DFT results

Task: estimate the DFT-PBEsol result for Co$_3$PdNi$_4$ (Pmm2).
Answer: unit-cell volume 87.93 Å³ and number of atoms in the cell 8

Task: estimate the r2SCAN+U result for NaCaPO$_4$ (Cmcm).
Answer: cell volume (Z = 4) 351.7 Å³ and volume per atom 12.56 Å³

Q: What does DFT (r2SCAN) give for InAl$_4$P$_4$As (R3m)?
A: The unit cell volume (hexagonal axes) is 659.6 Å³ and the number of formula units Z is 3.

Task: estimate the r2SCAN+rVV10 result for K$_3$AuS$_3$ (P4$_2$/mnm).
Answer: volume of the conventional unit cell (28 atoms) 815.9 Å³

Q: What does DFT-PBE give for TaTiSi$_4$ (F222)?
A: The unit cell volume (24 atoms) is 344.6 Å³.

Task: estimate the DFT (LDA) result for Zn$_2$Sc$_2$S$_2$Se$_3$ (P$\bar{3}$m1).
Answer: volume of the conventional unit cell 197.3 Å³ and number of atoms in the cell 9

Task: estimate the DFT (r2SCAN) result for CaMgAu$_2$Zn (F222).
Answer: unit cell volume 417.2 Å³ and number of atoms in the cell 20

Q: What does DFT-PBEsol give for Ag$_2$BiCuSe$_4$ (I$\bar{4}$)?
A: The unit cell volume is 411.2 Å³ and the number of atoms in the cell is 16.